r²SCAN gives Mn2Ni9Ir (No. 123) a magnetisation of 1.30 T and a spin polarisation at Fermi level of -46 %.